Calculated properties

[DFT (r2SCAN)] Nb21S8 [I4/m]: unit cell volume (Z = 2) = 955.3 Å³